{"compound": "NaBa4CuO4(CO3)2", "space_group": "I-42m, no. 121", "method": "r2SCAN", "unit-cell volume [Å³]": 523.4, "number of atoms in the cell": 36}
{"compound": "Pt3PdNi4", "space_group": "P4mm, no. 99", "method": "r2SCAN", "unit-cell volume (Z = 1) [Å³]": 104.3}
{"compound": "disodium oxide", "space_group": "P42/mnm, no. 136", "method": "SevenNet-l3i5 (machine-learned potential)", "unit-cell volume (Z = 2) [Å³]": 102.4}
{"compound": "Sb3N5", "space_group": "Cmcm, no. 63", "method": "revPBE", "unit-cell volume [Å³]": 482.1, "number of formula units Z": 4}
{"compound": "ScHf5N3", "space_group": "C2/m, no. 12", "method": "r2SCAN", "unit-cell volume (Z = 4) [Å³]": 553.3}
{"compound": "SrMgPd2Ga", "space_group": "I-4m2, no. 119", "method": "r²SCAN+SOC", "unit-cell volume (Z = 2) [Å³]": 208.6}
{"compound": "MgNi4S5", "space_group": "C2221, no. 20", "method": "r²SCAN+rVV10", "unit-cell volume (40 atoms) [Å³]": 585.2}
{"compound": "HfZr2S2TeSe3", "space_group": "Cm", "method": "rVV10", "unit-cell volume (18 atoms) [Å³]": 469.7, "volume per atom [Å³]": 26.09}
{"compound": "SrAuGe2", "space_group": "Cmcm, no. 63", "method": "r2SCAN", "unit-cell volume [Å³]": 367.4, "number of atoms in the cell": 16}
{"compound": "BaZrO3", "space_group": "R-3", "method": "r²SCAN+D3(BJ)-ATM", "unit-cell volume (hexagonal axes) [Å³]": 487.7, "number of atoms in the cell": 30}
{"compound": "Mg4STe2Se", "space_group": "Pm, no. 6", "method": "HISS", "unit-cell volume [Å³]": 229.2, "number of formula units Z": 1, "volume per atom [Å³]": 28.66}
{"compound": "FeCo2PtB4", "space_group": "Pm", "method": "PET-OMat-S (machine-learned potential)", "unit-cell volume [Å³]": 68.51, "number of atoms in the cell": 8, "volume per atom [Å³]": 8.563}
{"compound": "Sc6NbTe7I7", "space_group": "R32, no. 155", "method": "r²SCAN+D4", "unit-cell volume (hexagonal axes, 126 atoms) [Å³]": 4429}
{"compound": "Ca2PtO4", "space_group": "Pbam", "method": "HSE06", "unit-cell volume [Å³]": 174.9, "number of atoms in the cell": 14}
{"compound": "MgZn2SSe2", "space_group": "I-4m2, no. 119", "method": "PBEsol+D3", "unit-cell volume [Å³]": 268.9, "number of formula units Z": 2}
{"compound": "KRbCrH5", "space_group": "Pmmm, no. 47", "method": "r²SCAN+rVV10", "remark": "not the ground state", "unit-cell volume [Å³]": 133.3, "number of atoms in the cell": 8}
{"compound": "strontium hafnium oxide", "space_group": "P4mm, no. 99", "method": "PBE", "remark": "doubtful", "unit-cell volume (Z = 1) [Å³]": 70.34}
{"compound": "2H-SnS2", "space_group": "P-3m1", "method": "PBE+D3(BJ)", "unit-cell volume [Å³]": 67.28, "number of formula units Z": 1, "volume per atom [Å³]": 22.43}
{"compound": "Mg2PbHgTe4", "space_group": "P3m1, no. 156", "method": "WC", "unit-cell volume (Z = 1) [Å³]": 298.9, "volume per atom [Å³]": 37.36}
{"compound": "Cs3Fe2F9", "space_group": "P63/mmc, no. 194", "method": "r²SCAN+U", "unit-cell volume (Z = 2) [Å³]": 513.8, "volume per atom [Å³]": 18.35}
{"compound": "barium selenite", "space_group": "P21/m, no. 11", "method": "r²SCAN+rVV10", "unit-cell volume (Z = 2) [Å³]": 170.8}
{"compound": "MgInGa4S8", "space_group": "F-43m, no. 216", "method": "HSE06", "unit-cell volume (56 atoms) [Å³]": 1121}
{"compound": "Cu2InGaSe4", "space_group": "I-4", "method": "PBEsol", "unit-cell volume [Å³]": 364.1, "number of formula units Z": 2}
{"compound": "ordered GaP0.8As0.2", "space_group": "I-4m2, no. 119", "method": "PBE", "unit-cell volume [Å³]": 428.2, "number of atoms in the cell": 20}
{"compound": "Sc2GeC", "space_group": "R3m, no. 160", "method": "HSE06", "unit-cell volume (hexagonal axes) [Å³]": 199.3, "number of atoms in the cell": 12, "volume per atom [Å³]": 16.60}
{"compound": "Rb6ZnTl6Ge6", "space_group": "R-3, no. 148", "method": "PBEsol", "unit-cell volume (hexagonal axes, Z = 3) [Å³]": 1883}
{"compound": "RuPt4Al2", "space_group": "I4mm, no. 107", "method": "r2SCAN", "unit-cell volume [Å³]": 208.0, "number of formula units Z": 2, "volume per atom [Å³]": 14.86}
{"compound": "Sr3Ag4Sb4", "space_group": "Immm", "method": "r2SCAN", "unit-cell volume [Å³]": 581.2, "number of formula units Z": 2}
{"compound": "In3Ga2As2P3", "space_group": "R3m", "method": "GAM", "unit-cell volume (hexagonal axes, 30 atoms) [Å³]": 773.3}
{"compound": "Rb2HgZnF6", "space_group": "Fm-3m, no. 225", "method": "PBE0", "unit-cell volume [Å³]": 652.8, "number of formula units Z": 4, "volume per atom [Å³]": 16.32}
{"compound": "rutile germanium oxide", "space_group": "P42/mnm, no. 136", "method": "PET-MAD-S 1.6 (machine-learned potential)", "unit-cell volume [Å³]": 55.87, "number of atoms in the cell": 6}
{"compound": "Eu2MgNpO6", "space_group": "C2/m, no. 12", "method": "r²SCAN+U", "unit-cell volume (20 atoms) [Å³]": 272.0}